CuSnSb [F-43m]; r2SCAN meta-GGA (remark: metallic, and in good metals electrons carry most of the heat); bulk over shear modulus: 4.86; longitudinal sound speed: 3.51 km/s; transverse sound speed: 1.41 km/s; mean sound speed: 1.60 km/s; Debye temperature: 167 K; minimum lattice thermal conductivity: 0.43 W/(m K)
Hf2CoB2 [P4/mbm]; r2SCAN meta-GGA; reflectance (450 nm): 47 %; reflectance (550 nm): 44 %; reflectance (633 nm): 44 %; reflectance (650 nm): 44 %